DFT results

crystal & space group & theory & result \\
\hline
trigonal ZrFeSbO$_6$ & P312 & r2SCAN+U & effective mass of electrons in the (001) plane 3.2 m₀; electron mass parallel to the c-axis 12 m₀ \\
triclinic C$_{15}$H$_{20}$Cl$_2$N$_2$Ru & P$\bar{1}$ & r2SCAN+rVV10 & effective electron mass at 6° to the a* axis 2.2 m₀; effective electron mass along a direction 6° from [010] 8.8 m₀ \\